Task: estimate the PET-MAD-S 1.6 (machine-learned potential) result for BaCd2K2S4 (C2/m).
Answer: volume of the conventional unit cell (18 atoms) 545.9 Å³ and volume per atom 30.33 Å³

Q: What does r2SCAN meta-GGA give for GdInPt (Pnma)?
A: The volume of the conventional unit cell is 265.9 Å³ and the number of atoms in the cell is 12.

Task: estimate the r2SCAN meta-GGA result for Cs3Sr2Br7 (I4/mmm).
Answer: volume of the conventional unit cell 1059 Å³ and number of formula units Z 2

Q: What does DFT (PBEsol) give for Au3K2RbSb2 (R3m)?
A: The volume of the conventional unit cell (hexagonal axes, 24 atoms) is 733.2 Å³ and the volume per atom is 30.55 Å³.